DFT results

Ga on Zr's site next to La on Zr's site in monoclinic ZrO2 [P21/c] was studied in HSE06, where its metastable double acceptor level (−/2−) above Ev equals 1.43 eV and its metastable double acceptor level (−/2−) below Ec equals 3.78 eV. Within r²SCAN, a H_i-F_O pair in baddeleyite-type HfO2 is found to have a metastable double donor level (2+/+) above Ev of 4.33 eV, a metastable donor level (+/0) above Ev of 1.59 eV, a metastable acceptor level (0/−) above Ev of 4.78 eV and a metastable double acceptor level (−/2−) above Ev of 4.65 eV.